Computed values

1. niobium cobalt silicide (NbCo3Si2) in P4/mmm, in the NbCo3Al2 lattice: TM DOS near E_F (about ±0.2 eV) 0.460 states/eV per atom, spin polarisation near the Fermi level 46.00 %, maximum site-projected spin moment 0.571 Bohr magnetons
2. As–Sb–Se glass (31 at.% As, 31 at.% Sb and 38 at.% Se): r2SCAN meta-GGA (remark: a learned potential made the glass) static k value 23.760
3. calcium cerium copper selenide (CaCeCuSe3) in Cmcm: r2SCAN+rVV10 nearest-neighbour Cu–Se distance 2.43 Å, nearest-neighbour Ce–Se distance 2.94 Å, nearest-neighbour Ca–Se distance 3.00 Å
4. beryllium aluminum telluride (BeAl2Te4) in Amm2, (102) slab: r2SCAN+rVV10 specific surface energy 0.35 J m-2